Calculated properties

| Crystal | Space group | System | Method | Remark | Substitution energy [eV] |
|---|---|---|---|---|---|
| Zr3O | P6322 | Bi substituting for Zr, 1 in 18 | GGA-PBEsol | - | 0.8 |
| Sc2Pd5Al | #55 | platinum replacing palladium (Pt_{Pd}) (next to 2 Al, 7 Pd and 4 Sc), 1 in 20 | TM | doubtful: it includes the strain energy of another functional's geometry | -0.5 |
| rock-salt MgSe | - | beryllium replacing magnesium (Be_{Mg}), 1 in 27 | GGA-PBEsol | - | 2.2 |
| Fe3CoAl4 | #123 | indium replacing aluminum (In_{Al}) (next to 4 Co and 4 Fe), 1 in 16 | MACE-MPA-0 (machine-learned potential) | - | 2.0 |
| BaAl2Ge2 | #139 | gallium replacing germanium (Ga_{Ge}), 1 in 10 | SOGGA | doubtful: it includes the strain energy of another functional's geometry | 0.2 |
| α-Mg2C3 | - | rhenium replacing magnesium (Re_{Mg}), 1 in 16 | TM | doubtful: it includes the strain energy of another functional's geometry | 4.5 |
| RhBiSe | #198 | ruthenium replacing rhodium (Ru_{Rh}), 1 in 8 | LDA | doubtful: it includes the strain energy of another functional's geometry | 1.0 |
| SnTiNb2S8 | #5 | bismuth replacing tin (Bi_{Sn}), 1 in 4 | HSE06+D3(BJ) | doubtful: the cells may differ in a second way, such as a distortion that only some of them made, so their differences needn't come from the stated change | 0.5 |
| ScAg3Zn2 | #194 | hafnium replacing scandium (Hf_{Sc}), 1 in 6 | r²SCAN+SOC | doubtful: it includes the strain energy of another functional's geometry | 0.9 |
| G-phase MnAl12 | - | rhenium replacing manganese (Re_{Mn}), 1 in 4 | r²SCAN | - | -1.0 |
| Pb6CdTe7 | #139 | gallium replacing lead (Ga_{Pb}) (site 2 of 3), 1 in 12 | r²SCAN | - | 1.1 |
| BaZn6Si2 | #123 | mercury replacing zinc (Hg_{Zn}) (12-fold site), 1 in 24 | MACE-MPA-0 (machine-learned potential) | doubtful: it relaxed to a cell whose proportions differ from the given one's by over 8% | 0.2 |
| TaNiAgAl | #216 | manganese replacing nickel (Mn_{Ni}), 1 in 8 | GGA-PBEsol | - | 0.1 |
| Cu3Sn | #194 | tungsten replacing copper (W_{Cu}), 1 in 18 | r²SCAN+SOC | doubtful | 2.2 |
| NbIr | P4/mmm | Cd substituting for Nb, 1 in 16 | LDA | doubtful: it includes the strain energy of another functional's geometry | 1.6 |
| Hf5Sn4 | #193 | gallium replacing tin (Ga_{Sn}) (8-fold site), 1 in 16 | r²SCAN | - | -0.9 |
| Pb3SSe2 | P-1 | P substituting for Se (site 1 of 2), 1 in 8 | HSE06 | doubtful | 2.0 |
| Rh2PtAl | #119 | indium replacing aluminum (In_{Al}), 1 in 8 | GGA-PBEsol | - | 1.3 |
| Y2Pt4Ga3Si | C222 | Pb substituting for Ga (4-fold site), 1 in 9 | GGA-PBEsol | doubtful: it relaxed to a cell whose proportions differ from the given one's by over 8% | 2.4 |
| K2NaCdF6 | I4/m | Al substituting for Cd, 1 in 4 | HSE06 | doubtful: it includes the strain energy of another functional's geometry | -9.9 |
| GaAl2N2P | P1 | Sn substituting for Al (site 3 of 4), 1 in 8 | GGA-PBEsol | - | 2.9 |
| SrInB2O6 | R-3 | Si substituting for B, 1 in 8 | PET-OMat-S (machine-learned potential) | - | -1.3 |
| kotulskite (PdTe) | P63/mmc | Na substituting for Pd, 1 in 16 | optB88-vdW | doubtful: it includes the strain energy of another functional's geometry | -0.6 |
| ordered Mg0.5Cd0.5Te | #8 | zinc replacing cadmium (Zn_{Cd}) (site 1 of 2), 1 in 12 | GGA-PBEsol | - | 0.0 |
| TiPdSi | #62 | silver replacing palladium (Ag_{Pd}), 1 in 8 | SevenNet-l3i5 (machine-learned potential) | - | 1.6 |